How well do first-principles methods describe GdVO3 (Pnma)?

Density. Calculations give 7.38 g/cm³ with r2SCAN+U and 7.4 g/cm³ with r²SCAN. Measurements give 7.41 g/cm³ (perovskite, from unit-cell volume).

Curie-Weiss temperature. Calculations give -37 K with r2SCAN+U. In the lab it is -5 K (Gd sublattice, fitted below the V ordering temperature) and -40 K.

Heat capacity at 300 K. Calculations give 99 J/(K mol GdVO3) with r2SCAN+U and 101 J/(K mol GdVO3) with r2SCAN, quasi-harmonic to first order, at constant pressure, with the electrons' part, if any. Experiment gives 98.4 J/(mol K) (heat capacity, 298 K).